Computed values

* HfCoRh2 in P4/mmm: DFT-r2SCAN energy above the hull (EAH) 47 meV atom⁻¹, E_coh 6.11 eV per atom, density of states at the Fermi level 0.49 per eV per atom, bare linear specific-heat coefficient γb 4.56 mJ/(mol K²), density 12.51 g cm⁻³, formation energy per atom including spin-orbit coupling -0.621 eV per atom
* CoAg2Cu2 in I4/mmm, +2% biaxial strain in the (001) plane: PBEsol+DMFT electronic heat capacity coefficient 64.45 mJ/(mol K²)
* NiPt5 in P-62m: DFT-r2SCAN energy above the hull (EAH) 90 meV atom⁻¹, E_coh 5.49 eV per atom, density of states at the Fermi level 1.12 per eV per atom, bare linear specific-heat coefficient γb 15.84 mJ/(mol K²), density 19.32 g cm⁻³, formation energy per atom including spin-orbit coupling 0.026 eV per atom
* PrY3S6 in P21/m: DFT-r2SCAN S_vib(50 K) 25 J/(mol K), S_vib(100 K) 91 J/(mol K), S_vib(200 K) 214 J/(mol K), S_vib(298 K) 302 J/(mol K), S_vib(600 K) 469 J/(mol K), S_vib(1000 K) 595 J/(mol K)
* orthorhombic MnCoSi in Pnma: DFT-r2SCAN S_vib(50 K) 2.7 J/(mol K), S_vib(100 K) 15.6 J/(mol K), S_vib(200 K) 45.9 J/(mol K), S_vib(298 K) 69.9 J/(mol K), S_vib(600 K) 118.2 J/(mol K), S_vib(1000 K) 155.7 J/(mol K)
* MgTi3N4 in Cmmm: r2SCAN, quasi-harmonic to first order, at constant pressure, with the electrons' part, if any heat capacity at constant pressure at room temperature (r2SCAN) 148.8 J/(mol K)
* Cs3Nb2Cl9 in P63/mmc: r2SCAN+rVV10 Cv (T = 50 K) 140 J/(mol K), Cv (T = 100 K) 237 J/(mol K), Cv (T = 200 K) 309 J/(mol K), Cv (T = 298 K) 329 J/(mol K), Cv (T = 600 K) 344 J/(mol K), Cv (T = 1000 K) 347 J/(mol K)
* Ni7Pt3 in Pmm2: DFT-r2SCAN energy above the hull (EAH) 70 meV atom⁻¹, E_coh 4.99 eV per atom, density of states at the Fermi level 1.07 per eV per atom, bare linear specific-heat coefficient γb 25.2 mJ/(mol K²), density 13.58 g cm⁻³, formation energy per atom including spin-orbit coupling -0.024 eV per atom; vs observed: Pt0.3Ni0.7 (alloy, Fm-3m): formation enthalpy -7.811 kJ/mol (298 K, solid solution, from solid Pt and Ni)
* LaIr3Pt2 in P6/mmm: DFT-r2SCAN energy above the hull (EAH) 36 meV atom⁻¹, E_coh 6.67 eV per atom, density of states at the Fermi level 0.74 per eV per atom, bare linear specific-heat coefficient γb 10.50 mJ/(mol K²), density 16.94 g cm⁻³, formation energy per atom including spin-orbit coupling -0.556 eV per atom
* Cd2Sn2SbP3 in C2: r2SCAN+rVV10 Cv (T = 50 K) 69.6 J/(mol K), Cv (T = 100 K) 121.6 J/(mol K), Cv (T = 200 K) 169.6 J/(mol K), Cv (T = 298 K) 184.8 J/(mol K), Cv (T = 600 K) 195.2 J/(mol K), Cv (T = 1000 K) 198.4 J/(mol K)
* Al2O3-MgO-HfO2-SiO2 glass (25.8 mol% Al2O3, 22.6 mol% HfO2 and 17.6 mol% SiO2, balance MgO): r2SCAN+rVV10 (remark: a learned potential made the glass) lattice vibrational entropy at room temperature 1.88 k_B per atom, zero point energy EZP 84.4 meV atom⁻¹
* RuSi in P4/nmm: PBEsol+DMFT electronic heat capacity coefficient 2.580 mJ/(mol K²)
* LaRhGa4Ge2 in P4/mmm: DFT-r2SCAN energy above the hull (EAH) 23 meV atom⁻¹, E_coh 4.11 eV per atom, density of states at the Fermi level 0.29 per eV per atom, bare linear specific-heat coefficient γb 5.44 mJ/(mol K²), density 7.28 g cm⁻³
* PbC4NH5S2 in P-1: r2SCAN+rVV10 Cv (T = 50 K) 40 J/(mol K), Cv (T = 100 K) 75 J/(mol K), Cv (T = 200 K) 118 J/(mol K), Cv (T = 298 K) 151 J/(mol K), Cv (T = 600 K) 218 J/(mol K), Cv (T = 1000 K) 261 J/(mol K)
* KZnAs in P63/mmc: r2SCAN+rVV10 Cv (T = 50 K) 29.4 J/(mol K), Cv (T = 100 K) 54.0 J/(mol K), Cv (T = 200 K) 68.1 J/(mol K), Cv (T = 298 K) 71.7 J/(mol K), Cv (T = 600 K) 74.1 J/(mol K), Cv (T = 1000 K) 74.4 J/(mol K)
* Na3Ca3InP4 in P63mc: DFT-r2SCAN S_vib(50 K) 38 J/(mol K), S_vib(100 K) 122 J/(mol K), S_vib(200 K) 266 J/(mol K), S_vib(298 K) 365 J/(mol K), S_vib(600 K) 550 J/(mol K), S_vib(1000 K) 689 J/(mol K)